DFT results

formula	symmetry	system	theory	remark	result
InAl2P3 (indium aluminum phosphide)	Cc, monoclinic	P on the In site	r2SCAN with HSE06 band edges	further charges may be stable	(2+/+) CTL above the VBM 1.03 eV; (2+/+) CTL below the CBM 1.29 eV; (+/0) CTL above the VBM 1.36 eV; (+/0) CTL below the CBM 0.96 eV
SrIr2P2 (strontium iridium phosphide)	P3221, trigonal	-	r2SCAN+rVV10	-	formation energy per atom -1.02 eV atom⁻¹
ordered Fe5Sn0.5Ge0.5	C2/m, monoclinic	-	SevenNet-l3i5 (machine-learned potential)	without LO-TO splitting	top zone-centre optical mode 254 cm^-1
Mn2Co4Ga2C (manganese cobalt gallium carbide)	I4/mmm, tetragonal	-	DFT (r2SCAN)	-	resistivity–mean free path product along the worst axis 24.1 ×10⁻¹⁶ Ω m²; spin polarization of the current 100 %